DFT results

FeCo₃Ge (space group Cmcm, no. 63) by PBEsol+DMFT at 600 K with a fixed double counting → percentage of magnetic-ion-derived states at the poorer edge of the DMFT gap Eg, reported as 0 if Eg is zero or set by a wide band 0.00 %
Mg3[BPO4(OH)3]2·6H2O (space group P-1) by r2SCAN+rVV10 → E_vac − E_CBM (monolayer) 0.96 eV, layer thickness z_max − z_min from atomic coordinates 11.05 Å, center-to-center distance between adjacent layers in the bulk 9.60 Å, shortest interlayer contact 1.71 Å